At the PBEsol+DMFT level, ruthenium ditelluride (RuTe2) (space group Pa-3) shows a long-time d-shell moment in the paramagnet (maximum over sites) of 0.000 μ_B and a max. instantaneous d moment of 1.334 μ_B.
According to PBEsol+DMFT, Fe replacing Mg (Fe_Mg) in wurtzite magnesium telluride (1 out of 24) has a long-time d-shell moment in the paramagnet (maximum over sites) of 3.870 μ_B and a max. instantaneous d moment of 3.892 μ_B.
At the PBEsol+DMFT level, CoRuAg16 (space group C2/m) shows a long-time d-shell moment in the paramagnet (maximum over sites) of 1.883 μ_B and a max. instantaneous d moment of 1.958 μ_B.
At the PBEsol+DMFT level, In replacing Sn (In_Sn) in BaCrSn2F8 (space group P-1) (1 out of 6) shows a long-time d-shell moment in the paramagnet (maximum over sites) of 3.872 μ_B and a max. instantaneous d moment of 3.913 μ_B.
According to PBEsol+DMFT, HfZrMoTe6 (space group P3m1) has a long-time d-shell moment in the paramagnet (maximum over sites) of 0.725 μ_B, a max. instantaneous d moment of 2.032 μ_B and a mass enhancement factor of 1.297.
According to PBEsol+DMFT, Mo replacing Cd (Mo_Cd) in chalcopyrite cadmium tin arsenide (1 out of 8) has a long-time d-shell moment in the paramagnet (maximum over sites) of 0.605 μ_B and a max. instantaneous d moment of 1.805 μ_B.
According to PBEsol+DMFT, CsVSb (space group P4/nmm) has a long-time d-shell moment in the paramagnet (maximum over sites) of 1.297 μ_B, a max. instantaneous d moment of 2.289 μ_B and a mass enhancement factor of 2.438.
At the PBEsol+DMFT level, the (110) surface plane of ScZrRuFe (space group F-43m) (8.9 Å slab) shows a long-time d-shell moment in the paramagnet (maximum over sites) of 1.743 μ_B, a max. instantaneous d moment of 2.279 μ_B and a mass enhancement factor of 2.390.
According to PBEsol+DMFT, CdRhNiSn (space group F-43m) has a long-time d-shell moment in the paramagnet (maximum over sites) of 0.098 μ_B, a max. instantaneous d moment of 1.069 μ_B and a mass enhancement factor of 1.247.
At the PBEsol+DMFT level, Ta6FeP2 (space group P-62m) shows a long-time d-shell moment in the paramagnet (maximum over sites) of 0.169 μ_B, a max. instantaneous d moment of 1.723 μ_B and a mass enhancement factor of 1.058.
At the PBEsol+DMFT level, Co2InAg3Au4 (space group Amm2) (remark: not the ground state) shows a long-time d-shell moment in the paramagnet (maximum over sites) of 1.781 μ_B and a max. instantaneous d moment of 1.922 μ_B.
At the PBEsol+DMFT level, VAu5As (space group P4/mmm) (constrained to the VPd5As lattice) shows a long-time d-shell moment in the paramagnet (maximum over sites) of 2.931 μ_B and a max. instantaneous d moment of 3.218 μ_B.
At the PBEsol+DMFT level, Ru2Rh2Co (space group Immm) shows a long-time d-shell moment in the paramagnet (maximum over sites) of 0.509 μ_B, a max. instantaneous d moment of 1.597 μ_B and a mass enhancement factor of 1.450.
At the PBEsol+DMFT level, Heusler TiFe2Ga shows a long-time d-shell moment in the paramagnet (maximum over sites) of 0.583 μ_B, a max. instantaneous d moment of 1.849 μ_B and a mass enhancement factor of 1.712.
At the PBEsol+DMFT level, molybdenum digermanide (MoGe2) (space group P6222) shows a long-time d-shell moment in the paramagnet (maximum over sites) of 0.066 μ_B, a max. instantaneous d moment of 1.726 μ_B and a mass enhancement factor of 1.074.
According to PBEsol+DMFT, a neutral As vacancy defect (Vac_As) in CuCoAs (space group P4/nmm) (supercell of 24 atoms) has a long-time d-shell moment in the paramagnet (maximum over sites) of 0.159 μ_B and a max. instantaneous d moment of 1.405 μ_B.